Simulation summary

According to r²SCAN, Zr2CuAu3 [No. 99] has a unit-cell volume of 107.8 Å³ and a number of atoms in the cell of 6.

At the r²SCAN level, Ag2HgGeSe2Te2 [No. 1] shows a unit-cell volume of 470.9 Å³ and a number of atoms in the cell of 16.

According to HSE06, MgNiO2 [No. 123] has a unit-cell volume of 36.56 Å³ and a number of atoms in the cell of 4.

According to vdW-DF3-opt2, Mo3S2Te4 [No. 156] has a unit-cell volume (Z = 1) of 204.0 Å³ and a volume per atom of 22.66 Å³.

According to AM05, Cu3TaSe3Te [No. 160] has a unit-cell volume (hexagonal axes) of 555.5 Å³ and a number of formula units Z of 3.

According to r2SCAN+rVV10, PrPtBi [No. 216] has a unit-cell volume (Z = 4) of 320.4 Å³.

According to r²SCAN, Ag5AuF4 [Cm] has a unit-cell volume of 323.2 Å³ and a number of formula units Z of 2.

According to r²SCAN, Ba2MgPd4In3 [No. 115] has a unit-cell volume of 245.5 Å³, a number of formula units Z of 1 and a volume per atom of 24.55 Å³.